crystal; space group; case; method; valence band maximum below the vacuum level [eV]
KMg2BiSe; P2_1/c; (100) surface; r2SCAN+rVV10; 4.4
Si2BP; I-42d; (001) surface, 2 Si termination above BP, from the bulk band edges; HSE06; 5.5
Fe2O(SO4)2; C2/m; (110) surface, a half-occupied layer of O termination above O, S, a half-occupied layer of O and Fe, from the bulk band edges; r2SCAN+U; 9.0
Sb2S2Te; -; two-dimensional crystal, two layers, turned 180°, S over S; TASK; 5.9